DFT results

We ran BEEF-vdW on the point defect Ga_Si in orthorhombic Cu₂FeSiSe₄ (space group Fmm2) (1/4 substitution) (remark: doubtful: it includes the strain energy of another functional's geometry) and found that its energy of substitution is -0.45 eV. When V2MoCr (space group F-43m) (+3% biaxial strain in the (001) plane) is calculated with HSE12s, the volume is 13.4 A^3/atom. We ran DFT-r2SCAN on tetragonal Pd₇InS₂ (space group I4/mmm) and found that its electronic density of states at the Fermi level N(E_F) is 0.59 per eV per atom. We ran DFT (LDA) on trigonal Pb₂SiGe₃ (space group P3m1) and found that its density of states within about 0.2 eV of the Fermi energy is 0.142 states/eV per atom. When amorphous HfO₂–Nb₂O₅–Bi₂O₃ (81.7 mol% HfO₂, 14.8 mol% Nb₂O₅, 3.6 mol% Bi₂O₃) is calculated with r2SCAN+rVV10 (remark: a learned potential made the glass; this method failed its lab check; its conductivities tend to be low), the Allen-Feldman thermal conductivity at 300 K is 0.747 W/mK and the thermal diffusivity at 300 K is 0.312 mm²/s. When orthorhombic CsCdInF₆ (space group Imma) is calculated with r2SCAN shifted to the HSE06 gap, the absorption threshold for vertical transitions at α = 1 μm⁻¹ is 6.67 eV, the calculated absorption threshold measured from the band-gap energy is 1.27 eV, the absorption threshold for vertical transitions at α = 10 μm⁻¹ is 7.33 eV, the optical absorption coefficient for vertical transitions at a wavelength of 589 nm is 0.00 per μm and the ideal PCE at 0.5 μm absorber thickness (direct transitions only) is 0.0 %. When Sc3GeN (space group Pm-3m) is calculated with DFT-r2SCAN, the CIE L* is 63, the a* coordinate in CIELAB color space is 6, the b* coordinate in CIELAB colour space is -6 and the colour coordinate C* (CIELAB) is 8. We ran DFT-HSE06 on trigonal Cm₂CCl₂ (space group P-3m1) and found that its calculated smallest direct gap is 0.43 eV. When Mg on Y's site in Y3TaO7 (space group C2221) (site 8c at 0.23 0.27 0.26) is calculated with DD-RSH-CAM, the ε(+3/+2) − E_v is 1.59 eV, the E_c − ε(+3/+2) is 4.92 eV, the ε(+2/+1) − E_v is 1.93 eV, the E_c − ε(+2/+1) is 4.58 eV, the ε(+1/−1) − E_v is 1.97 eV and the E_c − ε(+1/−1) is 4.53 eV. When rhombohedral YSc₃Fe₈ (space group R3m) is calculated with DFT-r2SCAN, the NN Fe–Fe separation is 2.49 Å, the Sc–Fe nearest-neighbor distance is 2.89 Å and the Y–Fe nearest-neighbor distance is 2.96 Å. When trigonal IrNi₃Pt₆Al₂ (space group P3m1) is calculated with DFT-HSE06, the calculated energy band gap is 0.00 eV. We ran DFT-r2SCAN on rhombohedral Zr₅In₂C₃ (space group R-3m) and found that its absorption cross section per unit volume of a small sphere in water from 400 to 700 nm is 15 μm²/μm³ and its absorption cross section per unit volume of a small sphere in water from 700 to 1350 nm is 5.8 μm²/μm³. When chalcopyrite MgSiN₂ (temperature: 300, grain: 20) is calculated with DFT-r2SCAN, the c-axis lattice thermal conductivity at 300 K from the Boltzmann transport equation with r2SCAN is 58.51 W/mK. In the lab, MgSiN2 (Pna21) shows a thermal conductivity of 23 W/(m K) (ceramic, 300 K). We ran DD-r2SCANH with spin-orbit coupling on chalcopyrite AgInS₂ (space group I-42d) and found that its calculated energy band gap is 1.80 eV. As measured, it has a band gap of 1.9 eV (chalcopyrite). When the point defect Y_Cu in monoclinic YCuSe₂ (space group C2/m) is calculated with r2SCAN with HSE06 band edges (remark: further charges may be stable), the ε(+2/+1) − E_v is 1.41 eV, the E_c − ε(+2/+1) is 0.56 eV, the ε(+1/0) − E_v is 1.83 eV and the E_c − ε(+1/0) is 0.13 eV. We ran DFT-r2SCAN on rhombohedral PbNp(PO₄)₂ (space group R-3) and found that its net magnetic moment μ is 0.25 μB per atom.